Task: estimate the PET-OMat-S (machine-learned potential) result for the In3Ni7(100) surface in C2/m, #12 (19.5 Å thin film).
Answer: surface energy σ 1.26 J/m^2

Task: estimate the r2SCAN meta-GGA result for GaAgPd5 in P4/mmm, #123.
Answer: resistivity–mean free path product along the worst axis 15.6 ×10⁻¹⁶ Ω m²

Q: What does r2SCAN meta-GGA give for La7Bi in Fm-3m?
A: The E_form is -0.28 eV atom⁻¹.

Task: estimate the r²SCAN+U result for PaMn3O8 in C2/m, #12.
Answer: DOS at EF with SOC 0.36 per eV per atom

Q: What does r²SCAN+rVV10 give for C22H12Se4 in P-1, #2 (with the lattice vectors of C22H12S4)?
A: The CBM effective mass is 1.67 m₀.

Task: estimate the r2SCAN meta-GGA result for Rh6NiMo2 in C2/m, #12.
Answer: g(EF) 0.95 per eV per atom

Task: estimate the HSE06 hybrid DFT result for Mg3Ga2Se6 in C2.
Answer: calculated band-gap energy 2.53 eV

Task: estimate the r2SCAN meta-GGA result for AlAuTi2 in P4/mmm, #123.
Answer: largest sphere-integrated spin magnetisation 0.75 μB